Computed values

Formula, Symmetry, Functional, Remark, Result
PrKP4O12, "P21, monoclinic", r²SCAN, signs depend on the cell's orientation, piezoelectric strain coefficient (d34) -3.0 pC/N; piezoelectric strain coefficient (d36) -1.3 pC/N
VZn2N3, "Cmc21, orthorhombic", r²SCAN, signs depend on the cell's orientation, piezoelectric strain coefficient (d15) -2.4 pC/N; piezoelectric strain coefficient (d24) -2.6 pC/N; piezoelectric strain coefficient (d31) -1.8 pC/N; piezoelectric strain coefficient (d32) -2.7 pC/N; piezoelectric strain coefficient (d33) 3.7 pC/N
Li2CoGeS4, Pc, r²SCAN and HSE06, signs depend on the cell's orientation, piezoelectric strain coefficient (d31) -1.0 pC/N; piezoelectric strain coefficient (d32) 1.3 pC/N; piezoelectric strain coefficient (d33) -0.2 pC/N; piezoelectric strain coefficient (d35) 2.2 pC/N
Zn2TeS, "Cm, monoclinic", r²SCAN, signs depend on the cell's orientation, piezoelectric strain coefficient (d11) -0.1 pC/N; piezoelectric strain coefficient (d12) 0.1 pC/N; piezoelectric strain coefficient (d13) 0.3 pC/N; piezoelectric strain coefficient (d15) 0.0 pC/N; piezoelectric strain coefficient (d24) 0.9 pC/N; piezoelectric strain coefficient (d26) 0.4 pC/N
SnMnMgLaO6, "Pc, monoclinic", r²SCAN+U and HSE06, signs depend on the cell's orientation, piezoelectric strain coefficient (d11) 1.9 pC/N; piezoelectric strain coefficient (d12) -0.3 pC/N; piezoelectric strain coefficient (d13) -4.6 pC/N; piezoelectric strain coefficient (d15) -2.1 pC/N; piezoelectric strain coefficient (d24) -1.6 pC/N; piezoelectric strain coefficient (d26) -4.3 pC/N
Cd5(BO3)3F, Cm, r²SCAN, signs depend on the cell's orientation, piezoelectric strain coefficient (d11) 1.4 pC/N; piezoelectric strain coefficient (d12) 5.3 pC/N; piezoelectric strain coefficient (d13) -3.4 pC/N; piezoelectric strain coefficient (d15) 0.1 pC/N; piezoelectric strain coefficient (d24) 10.4 pC/N; piezoelectric strain coefficient (d26) 18.6 pC/N
TlZnAsO4, P21, r²SCAN, signs depend on the cell's orientation, piezoelectric strain coefficient (d34) -4.9 pC/N; piezoelectric strain coefficient (d36) -0.5 pC/N
CaP2N4, Cc, r²SCAN, signs depend on the cell's orientation, piezoelectric strain coefficient (d31) -9.8 pC/N; piezoelectric strain coefficient (d32) -2.9 pC/N; piezoelectric strain coefficient (d33) 7.5 pC/N; piezoelectric strain coefficient (d35) 2.9 pC/N
Be2K2Si6O15, "Cmc21, orthorhombic", r²SCAN, signs depend on the cell's orientation, piezoelectric strain coefficient (d15) 0.4 pC/N; piezoelectric strain coefficient (d24) 5.8 pC/N; piezoelectric strain coefficient (d31) 0.3 pC/N; piezoelectric strain coefficient (d32) 1.2 pC/N; piezoelectric strain coefficient (d33) -1.3 pC/N